Calculated properties

crystal, space group, method, result
ThOHBr, R-3m, SevenNet-0+D3(BJ) (machine-learned potential), cell volume (hexagonal axes) 421.1 Å³; number of formula units Z 6; volume per atom 17.55 Å³
triclinic Mn2Zr5O12, P-1, r²SCAN+U, cell volume (19 atoms) 229.5 Å³; volume per atom 12.08 Å³
tetragonal PmCuOS, P4/nmm, r2SCAN, cell volume 128.2 Å³; number of formula units Z 2
SrSnSb2O8, C2/m, PBEsol, cell volume (24 atoms) 357.7 Å³
trigonal SiP, P-3m1, r²SCAN+D3(BJ), cell volume 81.66 Å³; number of atoms in the cell 4
monoclinic Ga4SeS3, Cm, PBE+D3(BJ), cell volume 360.4 Å³; number of atoms in the cell 16; volume per atom 22.53 Å³
monoclinic Fe(SCN)2, C2/m, r2SCAN, cell volume (Z = 2) 242.6 Å³; volume per atom 17.33 Å³
trigonal Te, P3121, r²SCAN+D3(BJ), cell volume 103.2 Å³; number of atoms in the cell 3